CaSn3S4 in Pm
functional: r2SCAN and r2SCAN+rVV10
low-frequency dielectric constant: 43

AcInSe₂ in I4₁/amd
functional: HSE06, on optB86b-vdW's cells
ΔE_g^HSE06 (in-plane strain ε = +1%): 101 meV

hexagonal Y2O2S in P-3m1, Y vacancy, in the growth that favours it most
functional: r2SCAN with HSE06 band edges
remark: further charges may be stable
formation energy at the VBM for charge state +3: 1.35 eV
formation energy at the VBM for charge state +2: 3.31 eV
formation energy at the VBM for charge state +1: 3.54 eV
formation energy at the VBM for charge state 0: 5.43 eV
formation energy at the VBM for charge state -1: 6.49 eV
formation energy at the VBM for charge state -3: 8.63 eV

MgO in R3m
functional: PET-OMAD-S (machine-learned potential)
lowest zone-centre optic mode frequency (negative when imaginary): 136.9 1/cm